Simulation summary

When the (110) surface of NiCuZnAl in F-43m (8.2 Å film) is calculated with vdW-DF3-opt1, the density of states within about 0.2 eV of the Fermi energy is 0.399 states/eV per atom.
When tetragonal ZnMoPt6 in #123 (on the lattice of MgMoPt6) is calculated with TPSS, the density of states within about 0.2 eV of the Fermi energy is 0.688 states/eV per atom.
We ran DFT-LDA on tetragonal SrMgZnSi2 in #131 and found that its density of states within about 0.2 eV of the Fermi energy is 0.308 states/eV per atom.
When the tetragonal TiW2CrN2(110) surface in #99 (4.2 Å film) is calculated with GAM, the density of states within about 0.2 eV of the Fermi energy is 0.758 states/eV per atom.